Calculated properties

formula	space group	functional	result
PdLi$_{2}$Se$_{2}$	Cmc2$_{1}$	DFT-r2SCAN	energy above hull 70 meV/atom; cohesive energy 3.41 eV/atom; density 4.71 g/cm³
InTlAt$_{2}$	R-3m	r2SCAN+rVV10	energy above hull 35 meV/atom; density 7.10 g/cm³; formation energy with spin-orbit coupling -0.337 eV/atom
SnCdRb$_{2}$Cl$_{6}$	R-3	r2SCAN+rVV10	energy above hull 33 meV/atom; cohesive energy 3.16 eV/atom; density 3.44 g/cm³; formation energy with spin-orbit coupling -1.723 eV/atom
Rb3KNa2Bi2	P3m1	r2SCAN+rVV10	energy above hull 3 meV/atom; cohesive energy 1.86 eV/atom; density 3.79 g/cm³; formation energy with spin-orbit coupling -0.501 eV/atom
C$_{18}$H$_{16}$ClN$_{3}$O$_{2}$	P-1	r2SCAN+rVV10	energy above hull 250 meV/atom; cohesive energy 5.05 eV/atom; density 1.45 g/cm³
MgAgBaF$_{6}$	C2/m	DFT-r2SCAN	energy above hull 45 meV/atom; cohesive energy 4.40 eV/atom; density 4.77 g/cm³
KCrP2Se4S3	C2	r2SCAN+rVV10	energy above hull 4 meV/atom; cohesive energy 3.49 eV/atom; density 3.40 g/cm³
C$_{10}$H$_{8}$Br$_{2}$N$_{2}$Zn	P-1	r2SCAN+rVV10	energy above hull 195 meV/atom; cohesive energy 4.93 eV/atom; density 2.29 g/cm³